First-principles data

monoclinic CuB2C8N8 (C2/m), ultrathin sheet, 1 layer thick | HSE06+D3 | cleavage energy E$_{cl}$ 0.35 J/m²
Mo$_2$WSe$_4$Te$_2$ (Cm), nanosheet, 2-layer-thick film | PET-OMat-S+D3(BJ) (machine-learned potential) | cleavage energy E$_{cl}$ 0.60 J/m²
Pt$_2$SnTiSe$_8$ (Cm), nanosheet, thickness 1 layer | r2SCAN+D3(BJ) | cleavage energy E$_{cl}$ 0.35 J/m²
UO$_2$F$_2$ (uranyl difluoride) (R$\bar{3}$m), nanosheet, 4-layer-thick film | rVV10 | cleavage energy E$_{cl}$ 0.26 J/m²